CuPt2S4 (P2/m, #10)
functional: r2SCAN
low-frequency dielectric constant: 17.9

Te (R-3, #148)
functional: WC
remark: doubtful: it relaxed to a cell whose proportions differ from the given one's by over 8%
lowest zone-center optical phonon frequency (negative if imaginary): 67.35 1/cm

Hf(HPO3)2 (P-3m1, #164)
functional: r2SCAN+rVV10
conduction-band effective mass: 0.88 m_0

SnP2Se3S3 (R3), holes
functional: HSE06+SOC
Seebeck coefficient (1e+18 cm⁻³ doping, 600 K): 693 μV K⁻¹
Seebeck coefficient (1e+19 cm⁻³ doping, 600 K): 495 μV K⁻¹
Seebeck coefficient (1e+20 cm⁻³ doping, 600 K): 297 μV K⁻¹
Seebeck coefficient (1e+21 cm⁻³ doping, 600 K): 108 μV K⁻¹